Simulation summary

According to r²SCAN+rVV10, HgO2 (space group C2/m) has a phonon entropy at 50 K of 16.2 J/(mol K), a phonon entropy at 100 K of 37.5 J/(mol K), a phonon entropy at 200 K of 69.0 J/(mol K), a phonon entropy at 298 K of 91.5 J/(mol K), a phonon entropy at 600 K of 137.4 J/(mol K) and a phonon entropy at 1000 K of 174.0 J/(mol K).